Computed values

## CsScV2O7 (C2, no. 5)
r2SCAN shifted to the HSE06 gap results
onset of direct absorption at 1 per μm: 5.09 eV
calculated onset above band gap: 0.05 eV
onset of direct absorption at 10 per μm: 5.32 eV
direct absorption at 589 nm: 0.00 per μm
efficiency of an ideal solar cell 0.5 μm thick by direct absorption: 0.0 %